r²SCAN gives hexagonal NaAgLiSb in No. 186 (under biaxial strain of +0.5% in the (0001) plane) an ε$_{zz}$ (z normal to the (0001) plane) of -0.135 %.
HSE06 gives hexagonal chromium disilicide (under biaxial strain of -0.75% in the (0001) plane) an ε$_{zz}$ (z normal to the (0001) plane) of 0.405 %.